With r2SCAN+U, we obtain for the (10-1) face of Co2MgSrF8 (P2/m, no. 10) (F-terminated, with F and 2 F beneath) a surface energy γ of 0.40 J m⁻².

Calculations on the (010) face of CdAg2GeTe3Se (Cm, no. 8) with r2SCAN+rVV10 (remark: perhaps lowered by a distortion) yield a surface energy γ of 0.49 J m⁻².

Calculations on the (331) surface of Ni8Zn3Si13 (F-43m) (no spin) with DFT-r2SCAN yield a surface energy γ of 1.52 J m⁻².

With DFT-r2SCAN, we obtain for the (20-21) face of Sc4Au3AgO8 (P6_3/mmc, no. 194) a surface energy γ of 1.21 J m⁻².

With DFT-PBEsol, we obtain for the (110) face of CrTi4N5 (I4/mmm, no. 139) (8.4 Å film) (remark: not the ground state) a surface energy γ of 1.46 J m⁻².

With SG4, we obtain for the (001) face of ZnNi2Y (Pmma, no. 51) (6.5 Å film) (remark: doubtful: it includes the strain energy of another functional's geometry) a surface energy γ of 1.08 J m⁻².

Calculations on the (11-20) face of TiZrAs2 (P-3m1, no. 164) (5.5 Å film) with DFT-HSE06 (remark: doubtful: it includes the strain energy of another functional's geometry) yield a surface energy γ of 1.51 J m⁻².

Calculations on the (101) face of Sn2PdRuNb2 (I-42d, no. 122) (terminated by a half layer of NbSn, with Pd beneath) with DFT-r2SCAN yield a surface energy γ of 1.85 J m⁻².

With EAM (force field), we obtain for the (001) surface of Ni6Cu5Al (Immm) (5.3 Å film) a surface energy γ of 1.71 J m⁻².

Calculations on the (02-21) surface of Os4AlSi3 (R3) with DFT-r2SCAN yield a surface energy γ of 2.55 J m⁻².

With r2SCAN+rVV10, we obtain for the (102) surface of Cd2GeSiAs4 (I-4) a surface energy γ of 0.76 J m⁻².

Calculations on the (101) face of Cs4OCNCl3 (I4mm, no. 107) with DFT-r2SCAN yield a surface energy γ of 0.14 J m⁻².